According to r²SCAN + SOC, conduction electrons in La2GeWO8 [I-4] has a Seebeck coefficient at 900 K and a carrier concentration of 1e+18 cm⁻³ of -767 μV/K, a Seebeck coefficient at 900 K and a carrier concentration of 1e+19 cm⁻³ of -569 μV/K, a Seebeck coefficient at 900 K and a carrier concentration of 1e+20 cm⁻³ of -370 μV/K and a Seebeck coefficient at 900 K and a carrier concentration of 1e+21 cm⁻³ of -173 μV/K. According to HSE06+D3, Tl2MnTe2 [R-3m] has a density ρ of 8.12 g/cm³ and an energy above the convex hull of competing phases of 56 meV per atom. At the r2SCAN meta-GGA level, chalcopyrite CuGaS2 shows an average linear TEC at T = 100 K of 4.2 ×10⁻⁶ K⁻¹, an average linear TEC at T = 200 K of 8.0 ×10⁻⁶ K⁻¹, an average linear TEC at T = 300 K of 9.4 ×10⁻⁶ K⁻¹, an average linear TEC at T = 400 K of 10.0 ×10⁻⁶ K⁻¹, an average linear TEC at T = 500 K of 10.2 ×10⁻⁶ K⁻¹ and an average linear TEC at T = 700 K of 10.5 ×10⁻⁶ K⁻¹. Measurements on CuGaS2 (I-42d) find a linear thermal expansion coefficient of 7.7 10⁻⁶/K. At the r2SCAN meta-GGA level, LuCo4B4 [P4_2/nmc] shows a bulk modulus of 243 GPa. According to r2SCAN meta-GGA, Ra2CuHgO4 [P4/mmm] has a Néel temperature TN of 155 K, a mean-field critical temperature of 346 K, a Weiss constant θ of -313 K, a magnon band width of 498 meV and a maximum magnon velocity of 130 km/s. According to r2SCAN meta-GGA, Ta3NbC2As2 [P3m1] has a bulk modulus of 228 GPa. According to r2SCAN meta-GGA, La0.9Hf0.1O1.55 on top of InAlAs2 (remark: a learned potential made the glass; this method failed its lab check) has a mass density of the insulator of 6.406 g/cm³ and an ε_inf (insulator) of 4.188. At the r2SCAN meta-GGA level, Ca2Pd4SnGe3 [P-4m2] shows a real part of the relative permittivity at 633 nm of -12 and an absorptive part ε2 of the complex permittivity for 633 nm light of 11. At the r²SCAN+rVV10 level, GaSnSe3 [Cmc2_1] (remark: has imaginary modes; without LO-TO splitting) shows a highest-frequency Γ mode without LO–TO splitting of 262 1/cm. According to r2SCAN meta-GGA, HfTi2PtN [P4/mmm] has an unscreened Drude plasma energy of 3.45 eV, a minimum Drude plasma frequency over polarization directions of 3.28 eV, an energy of the lowest plasmon mode of 11.07 eV, a solar absorptance αs (opaque) of 47 %, a T_vis of a 10 nm film of 26 % and an energy width ΔE of the hyperbolic window of 0.00 eV. According to r²SCAN-L, Ca2Au4GaGe3 [P-4m2] (-0.5% [001] uniaxial strain) has an average DOS within approximately ±0.2 eV of the Fermi level of 0.420 states/eV per atom. According to HSE06 + SOC, holes in SrHfO3 [R-3c] has a maximum S²σ/τ at 300 K of 35 ×10¹⁰ W/(m K² s), a maximum S²σ/τ at 600 K of 63 ×10¹⁰ W/(m K² s) and a maximum S²σ/τ at 900 K of 76 ×10¹⁰ W/(m K² s). At the r²SCAN+rVV10 with HSE06 band edges level, the GdAlO3(001) [Pnma]/Si(110) [Fd-3m] heterojunction (remark: 4f levels left out) shows a valence band offset of GdAlO3 with respect to Si of -4.33 eV and a conduction band offset of GdAlO3 with respect to Si of 1.39 eV. As measured, the interface of Si with GdAlO3 (hexagonal) has a conduction band offset of 2.1 eV (GdAlO3's edge is the higher, film, internal photoemission). According to r²SCAN+U, a (10-2) slab of Tutton's salt Cs2Fe(SO4)2·6H2O (terminated by half a plane of H over half a plane of H and H, from the bulk band edges) has a conduction band minimum below the vacuum level of 0.86 eV. According to r²SCAN+U shifted to the HSE06 gap, Mn2SiF8 [C2/m] has a zero-frequency electronic refractive index of 1.48, an electronic part of the relative permittivity (εel) of 2.19, a 589 nm refractive index of 1.49, a static electronic birefringence of 0.018, a birefringence Δn at 589 nm of 0.020 and a Vd of 95. At the AM05 level, Co2Ni3 [C2/m] shows a computed bandgap energy of 0.00 eV.